When D024 HfPd3 is calculated with r²SCAN, the mean Bader basin volume (Hf) is 12.4 Å³ and the mean Bader basin volume (Pd) is 16.9 Å³.

We ran r²SCAN on Sc2NiIr5B2 [P4/mbm] and found that its mean Bader basin volume (Sc) is 9.2 Å³, its mean Bader basin volume (Ni) is 10.3 Å³, its mean Bader basin volume (Ir) is 17.8 Å³ and its mean Bader basin volume (B) is 6.4 Å³.

We ran r2SCAN+rVV10 on Li2CeAcSe4 [P2/m] and found that its mean Bader basin volume (Li) is 4.3 Å³, its mean Bader basin volume (Ce) is 21.2 Å³, its mean Bader basin volume (Ac) is 24.9 Å³ and its mean Bader basin volume (Se) is 38.9 Å³.

We ran r²SCAN on double perovskite Ba2O6SbSc and found that its mean Bader basin volume (Ba) is 21.5 Å³, its mean Bader basin volume (Sc) is 8.3 Å³, its mean Bader basin volume (Sb) is 8.7 Å³ and its mean Bader basin volume (O) is 13.2 Å³.